1. hexagonal WSe₂ [P6₃mc]: HSE06 + SOC intrinsic carrier concentration at 900 K 2e+16 per cm³
2. C10H13AgO2S2 [P-1]: r2SCAN + SOC spin-orbit-induced spin splitting in the valence band 0.00 meV, valence-band spin-splitting constant 0.00 eV Å, spin splitting of the conduction band 0.00 meV, spin-splitting coefficient α for conduction electrons 0.00 eV Å
3. orthorhombic La₂AuSi [Amm2]: SevenNet-0 (machine-learned potential) bulk modulus K 65 GPa
4. monoclinic AgNpBr₅ [C2/c]: hybrid DFT (HSE06) calculated Eg (direct) 2.39 eV